{"compound": "O2Rb2Sr", "space_group": "P-3m1, no. 164", "method": "PBEsol+D3", "remark": "doubtful: it relaxed to a cell whose proportions differ from the given one's by over 8%", "cell volume V [Å³]": 108.7, "number of formula units Z": 1}
{"compound": "Cu2InAlO4", "space_group": "P-3m1", "method": "PBE+U+D3(BJ)", "unit cell volume (8 atoms) [Å³]": 96.08}
{"compound": "MgCd2ZnTe4", "space_group": "R3m", "method": "GAM", "unit cell volume (hexagonal axes) [Å³]": 865.3, "number of formula units Z": 3}
{"compound": "CsO3RbSn2", "space_group": "R-3m, no. 166", "method": "MACE-MPA-0 (machine-learned potential)", "unit cell volume (hexagonal axes) [Å³]": 585.6, "number of formula units Z": 3}
{"compound": "Mg8Al16O31", "space_group": "R3m", "method": "r2SCAN meta-GGA", "volume of the unit cell (hexagonal axes) [Å³]": 1582, "number of formula units Z": 3}
{"compound": "Ba2Ga8Ru3", "space_group": "C2/m, no. 12", "method": "SCAN", "unit-cell volume (26 atoms) [Å³]": 565.5}
{"compound": "HfPd10Ta", "space_group": "C2/m, no. 12", "method": "DFT (PBEsol)", "cell volume [Å³]": 361.0, "number of formula units Z": 2}
{"compound": "CrPd5PtTe2", "space_group": "I4mm, no. 107", "method": "r2SCAN meta-GGA", "volume of the conventional unit cell (18 atoms) [Å³]": 328.5}
{"compound": "C2MoSiW2", "space_group": "Cm, no. 8", "method": "r²SCAN+D3(BJ)", "cell volume [Å³]": 142.1, "number of formula units Z": 2}
{"compound": "LaO9Ta3", "space_group": "P21/m, no. 11", "method": "r2SCAN meta-GGA", "unit cell volume (Z = 2) [Å³]": 342.2}
{"compound": "CaThH4", "space_group": "P4/mmm", "method": "r2SCAN meta-GGA", "unit cell volume [Å³]": 79.74, "number of atoms in the cell": 6}
{"compound": "BaCN2", "space_group": "R-3m, no. 166", "method": "DFT (PBEsol)", "conventional cell volume (hexagonal axes) [Å³]": 238.7, "number of formula units Z": 3, "volume per atom [Å³]": 19.89}
{"compound": "Cu4Pd3Zn", "space_group": "Im-3m, no. 229", "method": "HSE06 hybrid DFT", "cell volume V (16 atoms) [Å³]": 213.7, "volume per atom [Å³]": 13.36}
{"compound": "As4CdIn4S", "space_group": "R3m, no. 160", "method": "r2SCAN meta-GGA", "unit cell volume (hexagonal axes, 30 atoms) [Å³]": 839.1}
{"compound": "Cu2GeO5", "space_group": "Pnma, no. 62", "method": "r2SCAN meta-GGA", "unit cell volume [Å³]": 374.1, "number of atoms in the cell": 32, "volume per atom [Å³]": 11.69}
{"compound": "AsIrLa3", "space_group": "Cmcm, no. 63", "method": "r²SCAN+rVV10", "volume of the unit cell [Å³]": 584.2, "number of atoms in the cell": 20}
{"compound": "ordered CoGa0.5Al0.5", "space_group": "P4/mmm, no. 123", "method": "revTPSS", "unit cell volume [Å³]": 45.23, "number of atoms in the cell": 4}
{"compound": "FePTa", "space_group": "F-43m, no. 216", "method": "r2SCAN meta-GGA", "cell volume V [Å³]": 168.6, "number of atoms in the cell": 12}
{"compound": "Ba2YCu3O8", "space_group": "P4/mmm", "method": "DFT (PBE)", "cell volume V (Z = 1) [Å³]": 177.8, "volume per atom [Å³]": 12.70}
{"compound": "AgCoY4", "space_group": "C2/c, no. 15", "method": "MACE-MPA-0 (machine-learned potential)", "cell volume V [Å³]": 620.7, "number of atoms in the cell": 24}
{"compound": "CoGa3Ni2", "space_group": "P4/mmm, no. 123", "method": "DFT (PBEsol)", "conventional cell volume [Å³]": 70.38, "number of formula units Z": 1}
{"compound": "InGeS3", "space_group": "P-31m", "method": "rVV10", "cell volume V [Å³]": 239.4, "number of atoms in the cell": 10, "volume per atom [Å³]": 23.94}
{"compound": "RhAs2", "space_group": "P21/c", "method": "vdW-DF-cx", "unit cell volume [Å³]": 207.2, "number of atoms in the cell": 12}
{"compound": "LaSeI", "space_group": "R-3m", "method": "DFT (PBE)", "conventional cell volume (hexagonal axes) [Å³]": 741.4, "number of atoms in the cell": 18}